Calculated properties

compound	symmetry	theory	wire-grid extinction ratio at 365 nm [dB]	wire-grid transmittance at 365 nm [%]
Ho3As2S	Immm	Meep, on r²SCAN+rVV10	20.4	69
Y3RuAl3Si2	P-62m	Meep, on r²SCAN	37.8	64